Computed values

Task: estimate the HSE06+SOC result for CB electrons in rock salt InN.
Answer: maximum PF/τ at 300 K 1.3 ×10¹⁰ W/(m K² s), maximum PF/τ at 600 K 3.6 ×10¹⁰ W/(m K² s) and maximum PF/τ at 900 K 6.5 ×10¹⁰ W/(m K² s)

Q: What does HSE06+SOC give for CB electrons in Li$_{3}$AlN$_{2}$ (Ia$\bar{3}$)?
A: The maximum PF/τ at 300 K is 7.9 ×10¹⁰ W/(m K² s), the maximum PF/τ at 600 K is 23 ×10¹⁰ W/(m K² s) and the maximum PF/τ at 900 K is 41 ×10¹⁰ W/(m K² s).

Task: estimate the r2SCAN+SOC result for CB electrons in TlErS$_{2}$ (R$\bar{3}$m).
Answer: maximum PF/τ at 300 K 14 ×10¹⁰ W/(m K² s), maximum PF/τ at 600 K 38 ×10¹⁰ W/(m K² s) and maximum PF/τ at 900 K 64 ×10¹⁰ W/(m K² s)

Task: estimate the r2SCAN+SOC result for electrons in YTeO3(NO3) (Cmce) (remark: The electrons are so heavy that they may hop rather than move in bands, which the calculation assumes).
Answer: maximum PF/τ at 300 K 5.1 ×10¹⁰ W/(m K² s), maximum PF/τ at 600 K 5.0 ×10¹⁰ W/(m K² s) and maximum PF/τ at 900 K 4.7 ×10¹⁰ W/(m K² s)

Task: estimate the r2SCAN+SOC result for CB electrons in CaLu$_{2}$O$_{4}$ (Fd$\bar{3}$m).
Answer: maximum PF/τ at 300 K 2.8 ×10¹⁰ W/(m K² s), maximum PF/τ at 600 K 11 ×10¹⁰ W/(m K² s) and maximum PF/τ at 900 K 24 ×10¹⁰ W/(m K² s)

Q: What does r2SCAN+SOC give for positive charge carriers (holes) in VSbO$_{2}$F$_{6}$ (P$\bar{1}$) (remark: The holes are so heavy that they may hop rather than move in bands, which the calculation assumes)?
A: The maximum PF/τ at 300 K is 4.5 ×10¹⁰ W/(m K² s), the maximum PF/τ at 600 K is 2.9 ×10¹⁰ W/(m K² s) and the maximum PF/τ at 900 K is 3.0 ×10¹⁰ W/(m K² s).

Q: What does r2SCAN+SOC give for electrons in CuCdAlTe3 (Cm)?
A: The peak τ-scaled power factor σS²/τ at 300 K under the constraint abs(S) ≥ 100 μV K⁻¹ is 1.8 ×10¹⁰ W/(m K² s).

Task: estimate the r2SCAN+SOC result for CB electrons in LaCuOS (P4/nmm).
Answer: peak τ-scaled power factor σS²/τ at 900 K under the constraint abs(S) ≥ 100 μV K⁻¹ 19 ×10¹⁰ W/(m K² s)

Task: estimate the r2SCAN+SOC result for CB electrons in InGa$_{2}$F$_{9}$ (P321).
Answer: maximum PF/τ at 300 K 3.0 ×10¹⁰ W/(m K² s), maximum PF/τ at 600 K 8.3 ×10¹⁰ W/(m K² s) and maximum PF/τ at 900 K 15 ×10¹⁰ W/(m K² s)

Task: estimate the HSE06+SOC result for CB electrons in YScWO$_{6}$ (P$\bar{3}$1c).
Answer: maximum PF/τ at 300 K 11 ×10¹⁰ W/(m K² s), maximum PF/τ at 600 K 13 ×10¹⁰ W/(m K² s) and maximum PF/τ at 900 K 12 ×10¹⁰ W/(m K² s)

Q: What does r2SCAN+SOC give for CB electrons in Li$_{4}$Ba$_{3}$Sb$_{4}$ (Immm) (remark: The undoped crystal's own electrons and holes change the coefficient by 10 μV/K or more up to 10²⁰ per cm³ at 300 K, up to 10²⁰ at 600 K and up to 10²⁰ at 900 K, and the second set's often at heavier doping and lower temperature too. Those values, of which some even have their sign reversed, hang on the overlap, and on giving electrons and holes the same relaxation time. r2SCAN can close a real gap. HSE06 gives these bands a gap of 0.02 eV)?
A: The maximum PF/τ at 300 K is 3.1 ×10¹⁰ W/(m K² s), the maximum PF/τ at 600 K is 7.2 ×10¹⁰ W/(m K² s) and the maximum PF/τ at 900 K is 11 ×10¹⁰ W/(m K² s).

Task: estimate the HSE06+SOC result for holes in HgPdP2O7 (C2/c) (remark: The holes are so heavy that they may hop rather than move in bands, which the calculation assumes).
Answer: maximum PF/τ at 300 K 12 ×10¹⁰ W/(m K² s), maximum PF/τ at 600 K 14 ×10¹⁰ W/(m K² s) and maximum PF/τ at 900 K 12 ×10¹⁰ W/(m K² s)

Task: estimate the r2SCAN+SOC result for electrons in SmOF (R-3m).
Answer: maximum PF/τ at 300 K 18 ×10¹⁰ W/(m K² s), maximum PF/τ at 600 K 33 ×10¹⁰ W/(m K² s) and maximum PF/τ at 900 K 45 ×10¹⁰ W/(m K² s)

Q: What does r2SCAN+SOC give for positive charge carriers (holes) in PtTi$_{3}$S$_{8}$ (R$\bar{3}$m) (remark: The undoped crystal's own electrons and holes change the coefficient by 10 μV/K or more up to 10¹⁹ per cm³ at 600 K and up to 10²⁰ at 900 K, and the second set's often at heavier doping and lower temperature too. Those values hang on the gap, and on giving electrons and holes the same relaxation time. r2SCAN usually makes a gap too narrow. HSE06 gives these bands a gap of 0.74 eV)?
A: The peak τ-scaled power factor σS²/τ at 600 K under the constraint abs(S) ≥ 100 μV K⁻¹ is 30 ×10¹⁰ W/(m K² s).

Q: What does HSE06+SOC give for positive charge carriers (holes) in La$_{2}$Mo$_{2}$O$_{9}$ (P1)?
A: The maximum PF/τ at 300 K is 9.5 ×10¹⁰ W/(m K² s), the maximum PF/τ at 600 K is 10 ×10¹⁰ W/(m K² s) and the maximum PF/τ at 900 K is 10 ×10¹⁰ W/(m K² s).

Q: What does r2SCAN+SOC give for CB electrons in Mg$_{2}$ZnO$_{3}$ (P$\bar{3}$m1)?
A: The maximum PF/τ at 300 K is 2.4 ×10¹⁰ W/(m K² s), the maximum PF/τ at 600 K is 6.6 ×10¹⁰ W/(m K² s) and the maximum PF/τ at 900 K is 12 ×10¹⁰ W/(m K² s).

Q: What does r2SCAN+SOC give for CB electrons in BaAg$_{2}$GeSeS$_{3}$ (Cm) (remark: The undoped crystal's own electrons and holes change the coefficient by 10 μV/K or more up to 10¹⁸ per cm³ at 900 K, and the second set's often at heavier doping and lower temperature too. Those values hang on the gap, and on giving electrons and holes the same relaxation time. r2SCAN usually makes a gap too narrow. HSE06 gives these bands a gap of 1.44 eV)?
A: The maximum PF/τ at 300 K is 2.0 ×10¹⁰ W/(m K² s), the maximum PF/τ at 600 K is 6.9 ×10¹⁰ W/(m K² s) and the maximum PF/τ at 900 K is 14 ×10¹⁰ W/(m K² s).

Task: estimate the r2SCAN+SOC result for electrons in GeP2Se6 (R3) (remark: The undoped crystal's own electrons and holes change the coefficient by 10 μV/K or more up to 10¹⁸ per cm³ at 600 K and up to 10¹⁹ at 900 K, and the second set's often at heavier doping and lower temperature too. Those values hang on the gap, and on giving electrons and holes the same relaxation time. r2SCAN usually makes a gap too narrow. HSE06 gives these bands a gap of 1.01 eV).
Answer: peak τ-scaled power factor σS²/τ at 300 K under the constraint abs(S) ≥ 100 μV K⁻¹ 1.8 ×10¹⁰ W/(m K² s)

Task: estimate the HSE06+SOC result for positive charge carriers (holes) in Ag$_{2}$SnF$_{6}$ (P4$_{2}$/mnm) (remark: The holes are so heavy that they may hop rather than move in bands, which the calculation assumes).
Answer: maximum PF/τ at 300 K 15 ×10¹⁰ W/(m K² s), maximum PF/τ at 600 K 16 ×10¹⁰ W/(m K² s) and maximum PF/τ at 900 K 14 ×10¹⁰ W/(m K² s)

Q: What does r2SCAN+SOC give for positive charge carriers (holes) in SrV$_{2}$O$_{2}$F$_{8}$ (C2/m) (remark: The holes are so heavy that they may hop rather than move in bands, which the calculation assumes)?
A: The maximum PF/τ at 300 K is 18 ×10¹⁰ W/(m K² s), the maximum PF/τ at 600 K is 22 ×10¹⁰ W/(m K² s) and the maximum PF/τ at 900 K is 21 ×10¹⁰ W/(m K² s).

Q: What does r2SCAN+SOC give for positive charge carriers (holes) in Sc$_{2}$O$_{2}$Te (I4/mmm) (remark: The undoped crystal's own electrons and holes change the coefficient by 10 μV/K or more up to 10¹⁹ per cm³ at 600 K and up to 10²⁰ at 900 K, and the second set's often at heavier doping and lower temperature too. Those values hang on the gap, and on giving electrons and holes the same relaxation time. r2SCAN usually makes a gap too narrow. HSE06 gives these bands a gap of 0.55 eV)?
A: The maximum PF/τ at 300 K is 33 ×10¹⁰ W/(m K² s), the maximum PF/τ at 600 K is 66 ×10¹⁰ W/(m K² s) and the maximum PF/τ at 900 K is 100 ×10¹⁰ W/(m K² s).

Q: What does r2SCAN+SOC give for CB electrons in PrBi$_{2}$O$_{4}$Cl (P4/mmm)?
A: The maximum PF/τ at 300 K is 2.5 ×10¹⁰ W/(m K² s), the maximum PF/τ at 600 K is 7.0 ×10¹⁰ W/(m K² s) and the maximum PF/τ at 900 K is 12 ×10¹⁰ W/(m K² s).

Q: What does r2SCAN+SOC give for positive charge carriers (holes) in ordered Ba$_{0.2}$Ca$_{0.8}$Te (C2/m)?
A: The maximum PF/τ at 300 K is 5.2 ×10¹⁰ W/(m K² s) and the maximum PF/τ at 600 K is 14 ×10¹⁰ W/(m K² s).

Task: estimate the HSE06+SOC result for CB electrons in LiScO$_{2}$ (I4$_{1}$/amd).
Answer: peak τ-scaled power factor σS²/τ at 300 K under the constraint abs(S) ≥ 100 μV K⁻¹ 4.4 ×10¹⁰ W/(m K² s) and peak τ-scaled power factor σS²/τ at 600 K under the constraint abs(S) ≥ 100 μV K⁻¹ 24 ×10¹⁰ W/(m K² s)